DFT results

We ran a photodiode's simulation (drift-diffusion, with HSE06's gap and AMSET on r2SCAN's bands) on Li8SiO6 (P63cm) (remark: for evenly absorbed light, since the calculation absorbs none) and found that its photodiode bandwidth is 0.33 GHz and its saturation current density is 57.9 A/cm².